First-principles data

compound & space group & functional & longitudinal elastic stiffness given to AMSET [GPa] \\
\hline
ThNiSn & F-43m & strained cells' stresses (r²SCAN) & 176 \\